Formula, Symmetry, Functional, Result
PbMgSe2, "R-3m, rhombohedral", PBEsol, "unit-cell volume (hexagonal axes, 12 atoms) 292.1 Å³"
NbW, Cmmm, PBEsol, unit-cell volume (4 atoms) 65.72 Å³; volume per atom 16.43 Å³
Sc2PdAl, Fm-3m, r²SCAN, unit-cell volume 301.4 Å³; number of atoms in the cell 16
NbV3Ni4, "I4mm, tetragonal", r²SCAN, unit-cell volume 199.5 Å³; number of atoms in the cell 16